orthorhombic IrS$_{2}$ (iridium disulphide) (Pnma) by r2SCAN+rVV10 -> total spin moment 0.00 μB/formula unit
K2OsF5Br (I4mm) by DFT (PBEsol) (remark: another spin order may be lower) -> total magnetic moment 2.00 μB/formula unit
Ru2TbSi2 (I4/mmm, no. 139) by r2SCAN meta-GGA (remark: 4f moments left out) -> net moment per formula unit 0.00 μB
monoclinic Rb$_{3}$Mn$_{2}$O$_{2}$F$_{7}$ (C2/c) by r2SCAN meta-GGA (remark: another spin order may be lower) -> magnetic moment 6.01 μB/formula unit
tetragonal Ag$_{2}$MnAsSe$_{4}$ (I-4) by r2SCAN+rVV10 -> magnetic moment per formula unit 4.0 μB
triclinic Nb$_{2}$Se$_{9}$ (P-1) by r2SCAN+rVV10 -> net magnetic moment 0.00 μB/formula unit
orthorhombic GdNi$_{4}$Sn (Cmmm) by LDA+U+SOC (remark: another spin order may be lower) -> magnetic moment 7.06 μB/formula unit
tetragonal MnCo$_{4}$Ga$_{3}$ (P4/mmm) by SOGGA11 (remark: doubtful; another spin order may be lower) -> magnetic moment 4.63 μB per formula unit
cubic perovskite potassium vanadium trioxide by DFT (PBE) -> net moment m per formula unit 0.00 Bohr magnetons
rhombohedral FeGaB (R-3m) by r2SCAN meta-GGA -> magnetic moment per formula unit 0.00 μB
Li3Pd2Pt (P-6m2) by rev-vdW-DF2 -> total magnetization 0.00 μB per formula unit
tetragonal Fe$_{11}$ZnO$_{16}$ (P-4m2) by r2SCAN meta-GGA (remark: another spin order may be lower) -> total spin moment per formula unit 52.00 μB
La3NiSn2 (Pnma) by r2SCAN meta-GGA (remark: the magnetic order is undecided) -> magnetic moment 1.0 μB per formula unit
cubic CoMn$_{2}$O$_{4}$ (cobalt manganite) (Fd-3m) by DFT (PBEsol) (remark: not the ground state; doubtful) -> total spin moment per formula unit 7.0 μB
tetragonal Ba$_{2}$RuPbS$_{6}$ (P4/mmm) by BLYP (remark: another spin order may be lower) -> total magnetic moment 2.93 μB per formula unit
orthorhombic Mn$_{5}$Ga$_{2}$Si (Cmcm) by r2SCAN meta-GGA (remark: the magnetic order is undecided) -> total spin moment 0.00 μB/formula unit
monoclinic Ta$_{4}$Cr$_{2}$Ge$_{3}$C$_{3}$ (C2/c) by r2SCAN meta-GGA -> net moment 0.00 μB/formula unit
orthorhombic BaCdOS (Cmcm) by r2SCAN meta-GGA -> total spin moment 0.00 μB per formula unit
hexagonal VWP$_{2}$ (P6$_{3}$/mmc) by r2SCAN meta-GGA -> net moment m per formula unit 0.00 Bohr magnetons
triclinic Bi$_{4}$MnFe$_{3}$O$_{12}$ (P1) by r2SCAN+U -> total magnetic moment 1.0 μB per formula unit
tetragonal SrCaO$_{2}$ (P4/mmm) by r2SCAN meta-GGA -> net moment per formula unit 0.00 μB
tetragonal LaFe$_{4}$Al$_{8}$ (I4/mmm) by TM (remark: other calculations of this phase find no net moment) -> net moment 5.93 μB/formula unit
cubic Ti$_{3}$Tc$_{2}$Al (Fd-3m) by r2SCAN meta-GGA -> net moment per formula unit 0.00 μB
tetragonal Li$_{2}$MgSiO$_{4}$ (lithium magnesium orthosilicate) (I-4) by DFT (PBEsol) -> magnetic moment per formula unit 0.00 μB
monoclinic Mn$_{3}$TeO$_{8}$ (P2) by r2SCAN-L (remark: another spin order may be lower) -> magnetic moment 11.00 μB per formula unit
rhombohedral Ni$_{2}$HfSnO$_{6}$ (R3) by r2SCAN+U -> total spin moment per formula unit 0.00 μB
Ru2Co3Rh (Pmm2) by DFT (PBEsol) (remark: doubtful: two programs disagree under PBEsol; another spin order may be lower) -> total spin moment per formula unit 3.71 μB
tetragonal FeAuNi (I4mm) by HSE06 hybrid DFT (remark: another spin order may be lower) -> magnetic moment 4.11 μB per formula unit
Sn2IrO6 (Pnnm) by r2SCAN+rVV10 (remark: the magnetic order is undecided) -> magnetic moment per formula unit 1.00 μB
cubic Co$_{8}$Fe$_{4}$GaSi$_{3}$ (Pm-3m) by DFT (PBEsol) -> net moment 20.96 μB/formula unit
YScSi2O4N2 (Pbca) by r2SCAN meta-GGA -> total magnetic moment 0.00 μB per formula unit
tetragonal CsAuCl$_{3}$ (P-42$_{1}$c) by r2SCAN+rVV10 -> total magnetic moment 0.00 μB per formula unit